Compound, Space group, Case, Theory, Calculated band gap [eV]
ZrCuAl, P-62m, "(10-10) surface, 17.0 Å film", r2SCAN+D3(BJ)-ATM, 0.00
SrRhGeSi2, I4mm, -, DFT-r2SCAN, 0.00